Computed values

## Sc6RhTe2 in P-62m
r²SCAN+rVV10 results
remark: the magnetic order is undecided
largest atomic moment: 0.09 μB
magnetisation: 0.06 T
size of the spin polarisation at Fermi level: 14 %
lead of parallel spins over the best other order: 2 meV per magnetic atom